Computed values

1. C15 LaNi2 (space group Fd-3m): DFT-r2SCAN critical temperature T<sub>c</sub> (Coulomb pseudopotential μ* = 0.10) 0.17 K, critical temperature T<sub>c</sub> (Coulomb pseudopotential μ* = 0.16) 0.00 K